Simulation summary

formula	symmetry	case	experiment	theory	remark	result
Ca3ZnCoO6	R-3c	-	-	r²SCAN+U	-	calculated least direct gap 1.64 eV
Br3 Cd1 I1 Te1 Zn2	Imm2	pair: Br I	-	PET-MAD, in a cluster expansion on structures that the potential relaxed and DFT didn't	-	share of antisites at 1000 K by a learned potential's cluster expansion 72.4 %; ordering energy by a learned potential's cluster expansion 0.0 meV per atom
NaPa2Cl11	Ibam	-	-	r²SCAN+rVV10	-	energy above hull 70 meV/atom; cohesive energy 4.20 eV/atom; density 2.99 g/cm³; formation energy with spin-orbit coupling -2.117 eV/atom
F6 In1 Zn1	R-3	-	-	r2SCAN	-	bulk over shear modulus 1.13; longitudinal sound speed 3.56 km/s; transverse sound speed 2.27 km/s; mean sound speed 2.50 km/s; Debye temperature 315 K; minimum lattice thermal conductivity 0.81 W/(m K)
Ga1 In1 Zn2	Cmcm	-	-	r2SCAN	-	plasma frequency 8.76 eV; rms Fermi velocity 13.2 ×10⁵ m/s; resistivity times mean free path 8.80 ×10⁻¹⁶ Ω m²; lowest plasma frequency 7.49 eV; highest plasma frequency 9.54 eV; resistivity times mean free path along best axis 7.68 ×10⁻¹⁶ Ω m²
Au1 Cs1 Se2 Zn1	Cmme	-	-	PBEsol	-	static dielectric constant 11.0
Ge6 Mo1 V2	C222	-	-	r2SCAN	-	states at the Fermi level per eV per atom of its element (V 3d) 0.82; states at the Fermi level per eV per atom of its element (Mo 4d) 0.44; states at the Fermi level per eV per atom of its element (Ge 4s) 0.009; states at the Fermi level per eV per atom of its element (Ge 4p) 0.057
BaLu2O4	Cmcm	-	-	PBE0	-	formation energy -3.35 eV per atom
Co1 V1	Pm-3m	under uniaxial strain of -0.5% in the [110] direction	-	LAK	-	volume 12.7 Å³ per atom
In4 S1 Se2 Te1	Pm	-	-	r²SCAN+D3(BJ)	-	mean distance from In to its 4 nearest neighbours 2.696 Å
C1 Nb2 P1	P63/mmc	-	-	PBEsol	-	magnetic moment 0.00 μB per atom
F6 Li2 Rb3	Fmmm	-	-	HSE06	-	calculated gap of one spin 7.63 eV
Ba1 P3 Pt2	P21/c	P-site S, at (0.07, 0.12, 0.57) on a 4e lattice site	-	DD-RSH-CAM	-	transition level above valence band (+1/0) 0.48 eV; transition level below conduction band (+1/0) 0.01 eV
promethium sesquioxide (Pm2O3)	P-3m1	-	-	r2SCAN	-	highest polar longitudinal frequency 599 cm-1
F2 S3 Sn1 Sr2	Pnma	-	F2 S3 Sn1 Sr2 (orthorhombic): band gap = 3.06 eV	r2SCAN	-	calculated band gap 2.50 eV
rock-salt BaO	Fm-3m	-	-	a thermal average over PBEsol's bands (fitted to HSE06's)	-	electrons' conductivity mass on HSE06's bands 0.510 mₑ
As1 Rh1 Zr2	Amm2	-	-	r2SCAN	-	electrons per atom (filled shells, As 4p) 3.8; band centre from the Fermi level (filled shells, As 4p) -4.34 eV
Al4 Ir1 Y1	Cmcm	-	-	r2SCAN	-	resistivity times mean free path along worst axis 42.8 ×10⁻¹⁶ Ω m²
WRhIr4	Cmmm	-	-	r2SCAN	-	unscreened plasma energy of free electrons 5.94 eV; least unscreened plasma energy over polarisations 4.73 eV; lowest plasmon 13.89 eV; plasmonic quality −ε1/ε2 at 633 nm 0.18; sunlight absorbed by an opaque piece 29 %; daylight through a 10 nm film 8 %
TaIrTe4	Cm	-	-	r²SCAN+rVV10	-	interband ε2 (0.5 eV) 11; interband ε2 (0.75 eV) 12; interband ε2 (1 eV) 6.8; interband ε2 (1.25 eV) 7.6; interband ε2 (1.5 eV) 8.7; interband ε2 (2 eV) 13
Ba2 Bi1 In1 S5	Cmc21	vacancy on the Ba sublattice, Wyckoff position 4a (0, 0.13, 0.37)	-	r²SCAN+rVV10 with HSE06 band edges	further charges may be stable	transition level above valence band (+2/-2) 0.68 eV; transition level below conduction band (+2/-2) 1.60 eV
chromium monosilicide (CrSi)	P213	-	-	r²SCANh	-	spin moment of Cr 2.75 μB
Sc3Co5B2	P4/mbm	-	-	r2SCAN	-	states at the Fermi level 0.32 per eV per atom
C12H18BaN8O10	C2	-	-	r2SCAN	signs depend on the cell's orientation	second-harmonic coefficient (d16) -0.51 pm/V; second-harmonic coefficient (d23) 0.33 pm/V; second-harmonic coefficient (d14) 0.11 pm/V; second-harmonic coefficient (d22) 0.01 pm/V
Ba1 In6 Sr2	P6/mmm	-	-	r2SCAN	-	mean Bader basin volume (Ba) 30.4 Å³; mean Bader basin volume (Sr) 23.2 Å³; mean Bader basin volume (In) 37.7 Å³
Ca1 Pb2 Te3	-	(010)-oriented slab, ~10 Å thick, outermost Ca replaced by Zn	-	HSE06	-	calculated smallest direct gap 0.777 eV
molybdenum diarsenide (MoAs2)	P-6m2	-	-	r2SCAN	-	lowest optical phonon at the zone centre (negative if imaginary) 178.6 cm⁻¹
hexagonal Laves phase MgCo2	-	-	-	r2SCAN	metallic, and in good metals electrons carry most of the heat	bulk over shear modulus 2.25; longitudinal sound speed 5.73 km/s; transverse sound speed 3.03 km/s; mean sound speed 3.38 km/s; Debye temperature 426 K; minimum lattice thermal conductivity 1.2 W/(m K)
Cd4 Mg2 S1 Se5	P1	constrained to the Mg2Hg4Se5S lattice	-	HSE06	-	electron effective mass 0.15 electron masses
NdY2In3Se6	C2/m	-	-	r²SCAN+rVV10 shifted to the HSE06 gap	4f levels left out	calculated onset above band gap 1.01 eV; onset of direct absorption at 10 per μm 2.83 eV; direct absorption at 589 nm 0.94 per μm; efficiency of an ideal solar cell 0.5 μm thick by direct absorption 8.8 %
Cu1 In1 Te3 Ti1	Cmcm	-	-	r²SCAN+rVV10	-	magnetic moment 0.00 μB per atom
C14 NbCo2	P63/mmc	-	NbCo2 (Fd-3m): formation enthalpy = -13.7 kcal/mol (298 K)	r2SCAN	-	formation energy -0.09 eV per atom